According to AM05, inverse perovskite La3InN (+3% biaxial strain in the (001) plane) (remark: without LO-TO splitting) has a highest zone-center phonon frequency of 362 cm-1.